Calculated properties

compound  space group  functional  result
Pt6Zn8Al  R-3  DFT-r2SCAN  imaginary part of the interband dielectric function at 0.5 eV 78; imaginary part of the interband dielectric function at 0.75 eV 54; imaginary part of the interband dielectric function at 1 eV 35; imaginary part of the interband dielectric function at 1.25 eV 24; imaginary part of the interband dielectric function at 1.5 eV 15; imaginary part of the interband dielectric function at 2 eV 8.9
La2AuAl7  P4mm  DFT-r2SCAN  imaginary part of the interband dielectric function at 3 eV 18; imaginary part of the interband dielectric function at 5 eV 6.9
Lu3Mn3Ga2Si  P-62m  DFT-r2SCAN  imaginary part of the interband dielectric function at 0.5 eV 33; imaginary part of the interband dielectric function at 0.75 eV 32; imaginary part of the interband dielectric function at 1 eV 29; imaginary part of the interband dielectric function at 1.25 eV 29; imaginary part of the interband dielectric function at 1.5 eV 28; imaginary part of the interband dielectric function at 2 eV 20
CaSb2  P21/m  r²SCAN+rVV10  imaginary part of the interband dielectric function at 0.5 eV 12; imaginary part of the interband dielectric function at 0.75 eV 18; imaginary part of the interband dielectric function at 1 eV 25; imaginary part of the interband dielectric function at 1.25 eV 28; imaginary part of the interband dielectric function at 1.5 eV 28; imaginary part of the interband dielectric function at 2 eV 27
SrAg2Zn  Pnma  DFT-r2SCAN  imaginary part of the interband dielectric function at 3 eV 5.4; imaginary part of the interband dielectric function at 5 eV 3.2
CaPd2Zn4  P42/mnm  DFT-r2SCAN  imaginary part of the interband dielectric function at 3 eV 10; imaginary part of the interband dielectric function at 5 eV 5.0
Sr3Rh2Sn4  C2/m  DFT-r2SCAN  imaginary part of the interband dielectric function at 0.5 eV 37; imaginary part of the interband dielectric function at 0.75 eV 28; imaginary part of the interband dielectric function at 1 eV 23; imaginary part of the interband dielectric function at 1.25 eV 20; imaginary part of the interband dielectric function at 1.5 eV 17; imaginary part of the interband dielectric function at 2 eV 14
Cu2InAl3  P-4m2  DFT-r2SCAN  imaginary part of the interband dielectric function at 0.5 eV 51; imaginary part of the interband dielectric function at 0.75 eV 19; imaginary part of the interband dielectric function at 1 eV 7.2; imaginary part of the interband dielectric function at 1.25 eV 4.9; imaginary part of the interband dielectric function at 1.5 eV 5.5; imaginary part of the interband dielectric function at 2 eV 8.9